First-principles data

When InGa₅As₆ (R3) is calculated with GFN1-xTB (tight binding), the cell volume V (hexagonal axes) is 869.6 Å³, the number of formula units Z is 3 and the volume per atom is 24.15 Å³.

When spinel zinc aluminum selenide is calculated with GGA-PBEsol, the cell volume V is 1174 Å³, the number of atoms in the cell is 56 and the volume per atom is 20.97 Å³.